Simulation summary

| Crystal | Space group | Functional | Result |
|---|---|---|---|
| MgGa2S3Se | P1 | SevenNet-l3i5 (machine-learned potential) | cell volume V 165.7 Å³; number of formula units Z 1; volume per atom 23.67 Å³ |
| SiGe$_{3}$Te$_{4}$I$_{4}$ | P1, #1 | PET-MAD-S 1.6+D3(BJ) (machine-learned potential) | cell volume V (12 atoms) 435.2 Å³; volume per atom 36.27 Å³ |